Pb2ZrHfO6 [Amm2, No. 38]; MACE-MPA-0 (machine-learned potential); unit cell volume (20 atoms) 298.6 Å³
In15RhMo8O48 [Cmm2, No. 35]; r²SCANh; unit cell volume (144 atoms) 1738 Å³
triiron silicide (Fe3Si) [Fm-3m, No. 225]; HISS (remark: doubtful); unit cell volume (Z = 4) 190.0 Å³; volume per atom 11.87 Å³
Mn3Sn [Fm-3m, No. 225]; DFT (PBEsol) (remark: not the ground state); unit cell volume (16 atoms) 218.9 Å³
LiPN2 [I-42d, No. 122]; r2SCAN meta-GGA; unit cell volume 148.6 Å³; number of formula units Z 4
CrVO3 [R3c]; DFT (PBE); unit cell volume (hexagonal axes) 293.7 Å³; number of formula units Z 6
Sn2Bi2SeTe4 [Cm, No. 8]; DFT (PBEsol); unit cell volume (Z = 2) 590.6 Å³; volume per atom 32.81 Å³
NaLi2Ag2F5 [Imm2]; DFT (PBE); unit cell volume 256.1 Å³; number of atoms in the cell 20
V3Fe4Ga [Pmmm, No. 47]; r2SCAN meta-GGA (remark: doubtful); unit cell volume (Z = 1) 101.2 Å³
LuMn2Al [I4/mmm, No. 139]; r2SCAN meta-GGA; unit cell volume (Z = 2) 139.0 Å³
Cu8Si [I4/mmm, No. 139]; r²SCAN+D3(BJ)-ATM; unit cell volume 204.9 Å³; number of atoms in the cell 18
Sc4O2SbTe [P-6m2]; DFT (PBEsol); unit cell volume 131.4 Å³; number of formula units Z 1
H3PO2 [Cmc21]; r²SCAN+D4; unit cell volume 324.7 Å³; number of formula units Z 4; volume per atom 13.53 Å³
Cu6SbAsSe8 [Amm2]; MACE-MPA-0 (machine-learned potential); unit cell volume (32 atoms) 733.8 Å³
chalcopyrite lithium indium telluride; r2SCAN meta-GGA; unit cell volume (16 atoms) 534.1 Å³
SrGaN [P4/nmm, No. 129]; MACE-MPA-0 (machine-learned potential); unit cell volume (Z = 2) 115.8 Å³
GeSiC [P3m1, No. 156]; GFN1-xTB (tight binding); unit cell volume (Z = 2) 92.13 Å³; volume per atom 15.36 Å³
Sr2NiPd [P63/mmc, No. 194]; MACE-MPA-0 (machine-learned potential); unit cell volume 247.7 Å³; number of atoms in the cell 8
Cs2PtAs2 [Cmcm]; r²SCAN+rVV10; unit cell volume (20 atoms) 662.6 Å³
CsSbSCl2 [Cm, No. 8]; r²SCAN+rVV10; unit cell volume (10 atoms) 327.6 Å³
Be3(PO4)2 [C2/c]; r2SCAN meta-GGA; unit cell volume (Z = 4) 502.3 Å³; volume per atom 9.660 Å³
LaTaN2O [Fmm2, No. 42]; r2SCAN meta-GGA; unit cell volume (40 atoms) 529.1 Å³
potassium tungstate (K2WO4) [C2/m, No. 12]; PET-OMAD-S (machine-learned potential); unit cell volume 509.3 Å³; number of atoms in the cell 28
Si3C5 [P-43m, No. 215]; PBE+D3; unit cell volume (Z = 1) 73.34 Å³; volume per atom 9.168 Å³
NaCsSe [P4/nmm, No. 129]; DFT (PBEsol); unit cell volume (6 atoms) 220.9 Å³
SnGeSi14 [Amm2, No. 38]; SevenNet-0 (machine-learned potential); unit cell volume 679.8 Å³; number of atoms in the cell 32
B3AlNAs2P [Amm2, No. 38]; GFN1-xTB (tight binding); unit cell volume (Z = 2) 201.3 Å³
Na3Nb2S11 [C2/c, No. 15]; PET-OMAD-S (machine-learned potential); unit cell volume (128 atoms) 3042 Å³
ScIr2Hf [Fm-3m, No. 225]; PET-OMat-S (machine-learned potential); unit cell volume (16 atoms) 276.3 Å³
HfGeSiO6 [P2, No. 3]; DFT (PBEsol); unit cell volume (9 atoms) 162.1 Å³
CdHg2ZnTe2S2 [Amm2, No. 38]; HSE06 hybrid DFT; unit cell volume 460.8 Å³; number of formula units Z 2
Ca3PdAg [P21/c]; r2SCAN meta-GGA; unit cell volume 562.8 Å³; number of atoms in the cell 20; volume per atom 28.14 Å³